Simulation summary

| formula | space group | case | theory | remark | result |
|---|---|---|---|---|---|
| β-Zr | Im-3m | - | r2SCAN | - | Zr 4d PDOS at E<sub>F</sub> (states/eV/Zr atom) 1.48 |
| Pb4CdF10 | R-3m | - | r2SCAN | - | formation energy per atom -2.53 eV/atom |
| BaInSb | Cm | - | r2SCAN+rVV10 | - | average volume of barium atoms by Bader partitioning 30.1 Å³; average volume of indium atoms by Bader partitioning 30.6 Å³; average volume of antimony atoms by Bader partitioning 43.8 Å³ |
| Ba<sub>2</sub>LaSbO<sub>6</sub> | Pn-3 | - | r2SCAN | - | energy above the convex hull 7 meV per atom; cohesive energy 5.62 eV/atom; crystal density 6.46 g/cm³; formation energy with SOC -2.853 eV/atom |
| Li<sub>3</sub>CrO<sub>3</sub>H<sub>3</sub> | R3 | - | TASK | - | computed band-gap energy 2.06 eV |
| Sr2CuO2Br | R-3m | - | r2SCAN | - | zz component of the Br electric-field-gradient tensor in its principal axis system 4.67 ×10²¹ V/m²; bromine electric field gradient (EFG) asymmetry parameter 0.00; size of the Br NMR quadrupolar coupling C<sub>Q</sub> 34.8 MHz; highest Br NQR frequency 17.4 MHz |
| W<sub>3</sub>MoSe<sub>2</sub>Te<sub>6</sub> | P3m1 | uniaxial [1-100] strain of +2.4% | r2SCAN+rVV10 | - | a 3.533 Å; length of lattice vector c 27.79 Å; crystal density 8.808 g/cm³; average nearest-neighbour interatomic distance 2.676 Å; distance from tungsten to the closest atom in its first coordination shell 2.572 Å; d<sub>max</sub> from W to its first coordination shell 2.729 Å |
| amorphous SiO2 | - | Hf on Si's site, mean over sites | HSE06 | this method failed its lab check; a learned potential made the glass; HSE06 spreads holes too much in silica | (+/0) defect level above the top of the valence band 0.03 eV; (+/0) defect level below the bottom of the conduction band 7.46 eV; (0/-) defect level above the top of the valence band 7.41 eV; (0/-) defect level below the bottom of the conduction band 0.08 eV |